Calculations on CuYIn in P63/mmc with r²SCAN yield a lowest zone-centre optic mode frequency (negative when imaginary) of 28.92 1/cm.
With r²SCAN, we obtain for SrCm2F8 in C2/m an absolute local spin moment on curium including SOC of 6.26 μB.
With r2SCAN+rVV10, we obtain for NbTiTe$_4$ in P2/m an avg. Bader charge (Ti) of 1.45 e, an avg. Bader charge (Nb) of 1.27 e and an avg. Bader charge (Te) of -0.68 e.
Calculations on alpha-SeO$_2$ with r2SCAN+rVV10 and r2SCAN yield a Froehlich coupling parameter of the electron polaron of 1.83, an electron polaron stabilization energy of 123 meV, an effective mass of the electron polaron of 1.1 m_e, a Fröhlich polaron coupling constant for holes of 2.74, a h⁺ polaron binding energy of 187 meV and a polaron mass for holes of 2.8 m_e.
With r²SCAN, we obtain for Ti2FeCo in P4/mmm an EFG V$_{zz}$ (Co) of 1.13 ×10²¹ V/m², an asymmetry parameter of the electric field gradient at Co of 0.00, an unsigned quadrupole coupling constant (QCC) of Co of 11.4 MHz and a maximum cobalt nuclear quadrupole resonance (NQR) frequency of 2.45 MHz.
Calculations on YNbRh2Bi2 in Pmn21 with r²SCAN yield a per-axis rms displacement of Y atoms from equilibrium at 298 K of 0.073 angstrom, a per-axis rms displacement of Nb atoms from equilibrium at 298 K of 0.069 angstrom, a per-axis rms displacement of Rh atoms from equilibrium at 298 K of 0.074 angstrom and a per-axis rms displacement of Bi atoms from equilibrium at 298 K of 0.072 angstrom.
With r2SCAN+rVV10 with HSE06 band edges, we obtain for bromine at the selenium position ($\mathrm{Br_{Se}}$) in Ga$_2$SbSe$_4$ in P4/nnc an ε(+1/-3) − E$_v$ of 1.70 eV and an E$_c$ − ε(+1/-3) of 0.79 eV.
Calculations on TiMnSr$_2$O$_6$ in Fm$\bar{3}$m with HSE yield a theoretical energy gap of 2.68 eV.